* CaAuAgIn (F-43m, cubic): DFT-PBEsol unit-cell volume 329.8 Å³, number of atoms in the cell 16, volume per atom 20.61 Å³
* defect chalcopyrite HgAl2S4: DFT-HSE06 cell volume (Z = 2) 319.6 Å³
* CaLaMgTaO6 (Pc, monoclinic): DFT-r2SCAN unit-cell volume (20 atoms) 246.0 Å³
* Hg(CF3SO3)2·2H2O (P-1, triclinic): r2SCAN+rVV10 unit cell volume 538.2 Å³, number of formula units Z 2
* YSc4Zr (Amm2, orthorhombic): DFT-r2SCAN unit cell volume (Z = 2) 309.6 Å³
* Sc3RuGa2Al3 (P-62m, hexagonal): HISS unit-cell volume (9 atoms) 157.5 Å³
* La4Sn3PbO4 (I4mm): BEEF-vdW cell volume (Z = 2) 582.9 Å³
* Zn4SSe2Te (P4/mmm, tetragonal): DFT-PBEsol unit cell volume 151.6 Å³, number of formula units Z 1